Computed values

| formula | symmetry | case | theory | remark | result |
|---|---|---|---|---|---|
| Y3Pd2Si3 | Cmcm, no. 63 | hole transport | HSE06 + SOC | - | Seebeck coefficient α for a doping density of 1e+18/cm³ at 600 K 6 μV/K; Seebeck coefficient α for a doping density of 1e+19/cm³ at 600 K 6 μV/K; Seebeck coefficient α for a doping density of 1e+20/cm³ at 600 K 6 μV/K |
| NaGe2N3 | Cmc21, no. 36 | electrons as charge carriers | HSE06 + SOC | - | Seebeck coefficient α for a doping density of 1e+18/cm³ at 600 K -422 μV/K; Seebeck coefficient α for a doping density of 1e+19/cm³ at 600 K -230 μV/K; Seebeck coefficient α for a doping density of 1e+20/cm³ at 600 K -79 μV/K |
| Li3Sc(BO3)2 | P21/c, no. 14 | hole transport | HSE06 + SOC | - | Seebeck coefficient α for a doping density of 1e+18/cm³ at 600 K 790 μV/K; Seebeck coefficient α for a doping density of 1e+19/cm³ at 600 K 591 μV/K; Seebeck coefficient α for a doping density of 1e+20/cm³ at 600 K 394 μV/K; Seebeck coefficient α for a doping density of 1e+21/cm³ at 600 K 200 μV/K |
| Mg3TiO2(BO3)2 | Pmc21, no. 26 | electrons as charge carriers | HSE06 + SOC | - | Seebeck coefficient α for a doping density of 1e+18/cm³ at 600 K -743 μV/K; Seebeck coefficient α for a doping density of 1e+19/cm³ at 600 K -545 μV/K; Seebeck coefficient α for a doping density of 1e+20/cm³ at 600 K -346 μV/K; Seebeck coefficient α for a doping density of 1e+21/cm³ at 600 K -144 μV/K |
| Bi2SnSe4 | R-3m, no. 166 | electrons as charge carriers | HSE06 + SOC | - | Seebeck coefficient α for a doping density of 1e+18/cm³ at 600 K -34 μV/K; Seebeck coefficient α for a doping density of 1e+19/cm³ at 600 K -154 μV/K; Seebeck coefficient α for a doping density of 1e+20/cm³ at 600 K -78 μV/K |
| diyttrium trichloride (Y2Cl3) | C2/m, no. 12 | electrons as charge carriers | HSE06 + SOC | - | Seebeck coefficient α for a doping density of 1e+18/cm³ at 600 K -732 μV/K; Seebeck coefficient α for a doping density of 1e+19/cm³ at 600 K -534 μV/K; Seebeck coefficient α for a doping density of 1e+20/cm³ at 600 K -339 μV/K; Seebeck coefficient α for a doping density of 1e+21/cm³ at 600 K -159 μV/K |
| Sr3Se2S | Immm | electrons | r2SCAN + SOC | - | Seebeck coefficient α for a doping density of 1e+18/cm³ at 600 K -582 μV/K; Seebeck coefficient α for a doping density of 1e+19/cm³ at 600 K -385 μV/K; Seebeck coefficient α for a doping density of 1e+20/cm³ at 600 K -196 μV/K; Seebeck coefficient α for a doping density of 1e+21/cm³ at 600 K -60 μV/K |
| ZrSe2S | P21/m | electrons | r2SCAN + SOC | The undoped crystal's own electrons and holes change the coefficient by 10 μV/K or more up to 10¹⁹ per cm³ at 900 K, and the second set's often at heavier doping and lower temperature too. Those values hang on the gap, and on giving electrons and holes the same relaxation time. r2SCAN usually makes a gap too narrow. HSE06 gives these bands a gap of 1.25 eV | Seebeck coefficient α for a doping density of 1e+18/cm³ at 600 K -622 μV/K; Seebeck coefficient α for a doping density of 1e+19/cm³ at 600 K -432 μV/K; Seebeck coefficient α for a doping density of 1e+20/cm³ at 600 K -239 μV/K; Seebeck coefficient α for a doping density of 1e+21/cm³ at 600 K -94 μV/K |
| Bi2Te3 | C2/m | holes | HSE06 + SOC | - | Seebeck coefficient α for a doping density of 1e+18/cm³ at 600 K -40 μV/K; Seebeck coefficient α for a doping density of 1e+19/cm³ at 600 K 82 μV/K; Seebeck coefficient α for a doping density of 1e+20/cm³ at 600 K 194 μV/K; Seebeck coefficient α for a doping density of 1e+21/cm³ at 600 K 71 μV/K |
| BaBiO2(NO3) | Cm, no. 8 | electrons as charge carriers | r2SCAN + SOC | - | Seebeck coefficient α for a doping density of 1e+18/cm³ at 600 K -726 μV/K; Seebeck coefficient α for a doping density of 1e+19/cm³ at 600 K -527 μV/K; Seebeck coefficient α for a doping density of 1e+20/cm³ at 600 K -329 μV/K; Seebeck coefficient α for a doping density of 1e+21/cm³ at 600 K -130 μV/K |
| Ba2SrWO6 | C2/m, no. 12 | electrons as charge carriers | r2SCAN + SOC | - | Seebeck coefficient α for a doping density of 1e+18/cm³ at 600 K -664 μV/K; Seebeck coefficient α for a doping density of 1e+19/cm³ at 600 K -466 μV/K; Seebeck coefficient α for a doping density of 1e+20/cm³ at 600 K -277 μV/K; Seebeck coefficient α for a doping density of 1e+21/cm³ at 600 K -117 μV/K |
| orthorhombic Sb2Se3 | Pnma | electrons | r2SCAN + SOC | The undoped crystal's own electrons and holes change the coefficient by 10 μV/K or more up to 10¹⁸ per cm³ at 900 K, and the second set's often at heavier doping and lower temperature too. Those values hang on the gap, and on giving electrons and holes the same relaxation time. r2SCAN usually makes a gap too narrow. HSE06 gives these bands a gap of 1.31 eV | Seebeck coefficient α for a doping density of 1e+18/cm³ at 600 K -592 μV/K; Seebeck coefficient α for a doping density of 1e+19/cm³ at 600 K -394 μV/K; Seebeck coefficient α for a doping density of 1e+20/cm³ at 600 K -201 μV/K; Seebeck coefficient α for a doping density of 1e+21/cm³ at 600 K -55 μV/K |